DFT results

At the DFT-HSE06 level, Mn7CuN2 (space group P4/mmm) (remark: another spin order may be lower) shows a magnetic moment of 26.35 μB/formula unit. According to r²SCAN+rVV10, Fe₃Cu₃Sb₂As (space group #174) (remark: not the ground state) has a net magnetic moment of 9.05 μB per formula unit. According to DFT-PBEsol, Cr₂ZrTi₂CO₄ (space group #44) (remark: another spin order may be lower) has a magnetic moment per formula unit of 3.74 μB. At the DFT-r2SCAN level, Li₂MnTl (space group #225) shows a net moment of 4.2 μB/formula unit. According to DFT-r2SCAN, CoNiZn2 (space group I4/mmm) has a magnetic moment per formula unit of 0.00 μB. According to r²SCAN+rVV10, Co₂₀TaSe₄₂ (space group #148) has a net moment of 0.00 μB/formula unit. According to DFT-r2SCAN, Y₂CuP₂ (space group #194) has a total magnetic moment per formula unit of 0.00 Bohr magnetons. At the DFT-r2SCAN level, RbAu₃ (space group #189) shows a magnetic moment per formula unit of 0.00 μB. According to r²SCAN+rVV10, Tm₃NiRhIn₄ (space group #174) (remark: 4f moments left out) has a total spin moment of 0.00 μB/formula unit. At the DFT-PBE level, T2-MgAl₂C₂ (space group #164) shows a total spin moment per formula unit of 0.00 μB. At the DFT-r2SCAN level, MnNi₃CuGa (space group #5) shows a total magnetic moment per formula unit of 5.15 μB. At the r²SCAN+rVV10 level, TlLuMg₃S₅ (space group #11) shows a magnetic moment per formula unit of 0.00 μB. At the r²SCAN+rVV10 level, LiCa₂C₃H (space group #127) shows a magnetic moment of 0.00 μB/formula unit. According to r²SCAN+rVV10, Ca₂CoOsO₆ (space group #148) has a magnetic moment of 1.0 μB/formula unit. At the DFT-r2SCAN level, Cu₂ZnSnO₄ (space group #164) (remark: another spin order may be lower) shows a magnetic moment of 0.58 μB/formula unit. According to DFT-HSE06, Sc₄Co₆InGa (space group #164) (remark: doubtful: it relaxed to a cell whose proportions differ from the given one's by over 8%; another spin order may be lower) has a total magnetic moment of 7.95 μB per formula unit.